{"compound": "Ti2NbCu", "space_group": "Fm-3m", "method": "AM05", "cell volume V [Å³]": 242.4, "number of formula units Z": 4, "volume per atom [Å³]": 15.15}
{"compound": "Zr2Ni4GaAl", "space_group": "P-3m1", "method": "r2SCAN meta-GGA", "cell volume V (8 atoms) [Å³]": 115.4}
{"compound": "MgGeO3", "space_group": "P-31c", "method": "r2SCAN meta-GGA", "volume of the conventional unit cell (Z = 4) [Å³]": 196.4}
{"compound": "WP2", "space_group": "I4/mmm", "method": "PBE+D3(BJ)", "cell volume (Z = 2) [Å³]": 79.91}